Computed values

At the r2SCAN+U+rVV10 level, Cu2CdTe3O8Cl2 (space group P2/c) shows an energy above the convex hull of 5 meV per atom, a density of 5.20 g/cm^3 and a heat of formation with spin-orbit effects included of -1.107 eV per atom. According to r2SCAN+U, LiCuRhF6 (space group C2/c) has an energy above the convex hull of 11 meV per atom and a density of 4.93 g/cm^3. At the r²SCAN level, Sr6ZnOs2O12 (space group C2/m) shows an energy above the convex hull of 0.0 meV per atom, a cohesive energy Ec of 5.39 eV per atom, a density of 6.58 g/cm^3 and a heat of formation with spin-orbit effects included of -2.415 eV per atom. At the r²SCAN level, RbRhH4 (space group P-1) shows an energy above the convex hull of 27 meV per atom, a cohesive energy Ec of 2.84 eV per atom and a density of 3.85 g/cm^3. According to r2SCAN+U, NdCdCr2O8 (space group I-4m2) (remark: 4f levels left out) has an energy above the convex hull of 30 meV per atom, a density of 4.86 g/cm^3 and a M_tot (excl. 4f) of 0.00 μB per formula unit. According to r2SCAN+rVV10, C14H32N6 (space group P-1) has an energy above the convex hull of 149 meV per atom, a cohesive energy Ec of 4.17 eV per atom and a density of 1.25 g/cm^3. At the r²SCAN level, Sr6Nb2O11 (space group P1) shows an energy above the convex hull of 0.0 meV per atom, a cohesive energy Ec of 6.03 eV per atom and a density of 5.03 g/cm^3. According to r²SCAN, ordered CaZr0.25Ti0.75SiO5 (space group P-1) has an energy above the convex hull of 6 meV per atom, a cohesive energy Ec of 6.59 eV per atom and a density of 3.64 g/cm^3. According to r2SCAN+rVV10, KYb(C2O4)2·4H2O (space group C2/c) has an energy above the convex hull of 33 meV per atom, a cohesive energy Ec of 4.82 eV per atom, a density of 2.78 g/cm^3 and a heat of formation with spin-orbit effects included of -1.486 eV per atom. At the r²SCAN level, UFe4P12 (space group Im-3) shows an energy above the convex hull of 0.0 meV per atom, a cohesive energy Ec of 4.36 eV per atom, a density of 5.95 g/cm^3 and a heat of formation with spin-orbit effects included of -0.544 eV per atom. According to r2SCAN+rVV10, CsTlGeTe3 (space group P-1) has an energy above the convex hull of 16 meV per atom, a cohesive energy Ec of 2.97 eV per atom, a density of 5.66 g/cm^3 and a heat of formation with spin-orbit effects included of -0.499 eV per atom. At the r²SCAN level, TlGaP4O12 (space group C2/m) shows an energy above the convex hull of 0.0 meV per atom, a cohesive energy Ec of 5.13 eV per atom, a density of 3.70 g/cm^3 and a heat of formation with spin-orbit effects included of -2.199 eV per atom.